Al2S3 in Pbcn | PBEsol | magnetic moment per formula unit 0.00 μB
NaTl2Bi in Fm-3m | r2SCAN | magnetic moment per formula unit 0.00 μB
Pb3Fe2WO9 in P-3m1 | r2SCAN | magnetic moment per formula unit 0.00 μB
Na2LiBa4AgTe4F4 in P-4m2 | r²SCAN+rVV10 | magnetic moment per formula unit 0.00 μB
TaSe2 in P6322 | PBE | magnetic moment per formula unit 0.00 μB
Y2MnCo3 in P63/mmc | r2SCAN | magnetic moment per formula unit 6.83 μB
PrBi2O4Br in P4/mmm | PBE+U (remark: other calculations of this phase find no net moment) | magnetic moment per formula unit 2.0 μB
Co2Cu2Al in I4/mmm | HISS (remark: doubtful: the run may have ended in a false, metastable or unconverged electronic or spin state; another spin order may be lower) | magnetic moment per formula unit 3.44 μB